Pd2NiNa2Se4 [Fmmm] by MACE-MPA-0 (machine-learned potential) (remark: doubtful: it relaxed to a cell whose proportions differ from the given one's by over 8%) → unit cell volume (Z = 4) 805.3 Å³
chalcopyrite ZnGeAs2 [I-42d] by PET-OMat-S (machine-learned potential) → unit cell volume (Z = 4) 376.9 Å³, volume per atom 23.55 Å³
Fe3Mn [Pm-3m] by MACE-MPA-0 (machine-learned potential) → unit cell volume 43.91 Å³, number of atoms in the cell 4, volume per atom 10.98 Å³
Al4Rh3 [I4/mmm] by DFT (PBE) → unit cell volume (Z = 2) 210.4 Å³
BeCd3Te4 [R3m] by HSE06 hybrid DFT → unit cell volume (hexagonal axes, 24 atoms) 769.8 Å³, volume per atom 32.08 Å³
GaCl [Cmcm] by rVV10 → unit cell volume 206.4 Å³, number of formula units Z 4
SiGe [P2_1] by GFN1-xTB (tight binding) → unit cell volume 255.0 Å³, number of formula units Z 6
NaZnP [P63/mmc] by r2SCAN meta-GGA → unit cell volume 119.3 Å³, number of atoms in the cell 6, volume per atom 19.89 Å³
Tl2Sb2S [P31m] by r2SCAN+rVV10 → unit cell volume (Z = 3) 475.2 Å³
tetragonal Fe3B [I-4] by r2SCAN meta-GGA → unit cell volume (Z = 8) 316.2 Å³
In31PtS32 [P1] by r2SCAN meta-GGA → unit cell volume 1544 Å³, number of formula units Z 1
HgCs2I [Cmcm] by HISS → unit cell volume (Z = 4) 933.0 Å³
Mn3(SeO3)4 [P-1] by r2SCAN+U+rVV10 → unit cell volume (38 atoms) 529.0 Å³
Ga2SrO4 [Ama2] by r2SCAN meta-GGA → unit cell volume 410.2 Å³, number of atoms in the cell 28
Nb6IrAl [Pm-3] by AM05 → unit cell volume (8 atoms) 135.4 Å³, volume per atom 16.93 Å³
pyrite-type GeO2 by DFT-LDA → unit cell volume 102.3 Å³, number of atoms in the cell 12